{"formula": "Sr(BrO3)2", "sg": "#9", "xc": "DFT (r2SCAN)", "frequency of the strongest IR mode [1/cm]": 773, "maximum IR mode intensity [km/mol]": 461, "total infrared absorption intensity [km/mol]": 3190, "maximum polar-mode LO frequency ω_LO [1/cm]": 874}
{"formula": "TlUO3", "sg": "#221", "xc": "DFT (r2SCAN)", "highest magnetic moment on any atom [Bohr magnetons]": 0.92, "net magnetization [T]": 0.00, "energy by which FM order is favored over the best competing order [meV per magnetic atom]": -14}
{"formula": "Cu2Ga5O2N", "sg": "#35", "xc": "DFT (r2SCAN)", "enthalpy of formation [eV per atom]": -0.69}
{"formula": "Sr5Ca", "sg": "#65", "xc": "DFT (r2SCAN)", "single-crystal elastic constant C11 [GPa]": 15.4, "single-crystal elastic constant C12 [GPa]": 11.2, "single-crystal elastic constant C13 [GPa]": 10.5, "single-crystal elastic constant C22 [GPa]": 15.3, "single-crystal elastic constant C23 [GPa]": 10.6, "single-crystal elastic constant C33 [GPa]": 16.6}